First-principles data

r2SCAN+rVV10 gives P42/mnm GeO2(110) on Fdd2 Sr3As4(110) a work of separation of 1.15 J/m², a smallest cross-interface atomic separation of 2.43 Å and an interface dipole of 1.85 eV.

HSEsol gives trigonal InAl3N4 (indium aluminum nitride) (P3m1) a theoretical Eg of 2.53 eV.

hybrid DFT (HSE06) gives triclinic CsOsHCl6 (P-1) a theoretical Eg of 1.59 eV.

BEEF-vdW gives tetragonal Co2CrTe4 (cobalt chromium telluride) (P-42m) (remark: not the ground state; doubtful) a lowest Γ-point phonon frequency excluding acoustic modes (imaginary reported as negative) of 43.21 cm-1.

DFT (r2SCAN) predicts that triclinic Zn3(BO3)2 (P-1) has an E_above_hull of 25 meV per atom, a cohesive energy Ec of 5.16 eV per atom and a calculated density of 4.19 g/cm³.

PET-OMat-S (machine-learned potential) gives monoclinic Pb2SnZnTe4 (lead tin zinc telluride) (Pm) a Voigt–Reuss–Hill shear modulus of 4.57 GPa, an isotropic Young's modulus in the Voigt–Reuss–Hill (VRH) scheme of 12.36 GPa, a Poisson's ratio from the Hill-averaged bulk and shear moduli of 0.353, a polycrystalline longitudinal elastic wave velocity vl of 1.857 km/s, an isotropic aggregate VS of 0.885 km/s and a θD from elastic constants of 87.03 K.

r2SCAN+rVV10 gives orthorhombic Ba3SnS4 (barium tin sulfide) (Pmm2) an n-type DOS effective mass of 1.4 m0, a 300 K effective density of conduction-band states NC of 3.9e+19 cm⁻³, a ΔE to next CB of 1.80 eV, a hole effective mass of 0.61 m0, a mh* (DOS) of 0.74 m0 and an effective density of states in the valence band at 300 K of 1.6e+19 cm⁻³.

hybrid DFT (HSE06) gives rhombohedral Sc2SbTe (R3m) (remark: doubtful: it includes the strain energy of another functional's geometry) an E_f of -1.18 eV per atom.